r2SCAN+rVV10 predicts that Cs4InCl5 (I4, #79) has a mean Bader charge on cesium atoms of 0.85 e, a mean Bader charge on indium atoms of 0.72 e and a mean Bader charge on chlorine atoms of -0.83 e.
r2SCAN predicts that Y2Pt4InGe3 (P-4m2) has a mean Bader charge on yttrium atoms of 1.84 e, a mean Bader charge on platinum atoms of -1.21 e, a mean Bader charge on indium atoms of 0.62 e and a mean Bader charge on germanium atoms of 0.18 e.
r2SCAN+rVV10 gives CsLuCuTe3 (P21/m, #11) a mean Bader charge on cesium atoms of 0.78 e, a mean Bader charge on lutetium atoms of 1.77 e, a mean Bader charge on copper atoms of 0.22 e and a mean Bader charge on tellurium atoms of -0.92 e.
r2SCAN gives EuIrP (P213, #198) a mean Bader charge on europium atoms of 1.40 e, a mean Bader charge on iridium atoms of -0.95 e and a mean Bader charge on phosphorus atoms of -0.45 e.
r2SCAN+rVV10 predicts that Rb2AuCl (Cmcm) has a mean Bader charge on rubidium atoms of 0.81 e, a mean Bader charge on gold atoms of -0.76 e and a mean Bader charge on chlorine atoms of -0.86 e.
r2SCAN+U predicts that Mn2AlO4 (Pnma) has a mean Bader charge on manganese atoms of 1.70 e, a mean Bader charge on aluminum atoms of 2.54 e and a mean Bader charge on oxygen atoms of -1.48 e.
r2SCAN predicts that Y4CuIn (C2/c, #15) has a mean Bader charge on yttrium atoms of 1.15 e, a mean Bader charge on copper atoms of -2.25 e and a mean Bader charge on indium atoms of -2.35 e.
r2SCAN predicts that La5In (Cmmm, #65) has a mean Bader charge on lanthanum atoms of 0.32 e and a mean Bader charge on indium atoms of -1.61 e.
r2SCAN+rVV10 gives BaAg2SbAs (P4/nmm, #129) a mean Bader charge on barium atoms of 1.32 e, a mean Bader charge on silver atoms of -0.14 e, a mean Bader charge on antimony atoms of -0.54 e and a mean Bader charge on arsenic atoms of -0.50 e.
r2SCAN+U gives Ca2CoNbO6 (P21/c, #14) a mean Bader charge on calcium atoms of 1.61 e, a mean Bader charge on cobalt atoms of 1.57 e, a mean Bader charge on niobium atoms of 2.81 e and a mean Bader charge on oxygen atoms of -1.26 e.
r2SCAN predicts that Hf3ZrAl8 (P3m1, #156) has a mean Bader charge on hafnium atoms of 0.88 e, a mean Bader charge on zirconium atoms of 0.98 e and a mean Bader charge on aluminum atoms of -0.45 e.
r2SCAN+rVV10 predicts that AlSe (R3m) has a mean Bader charge on selenium atoms of -1.49 e.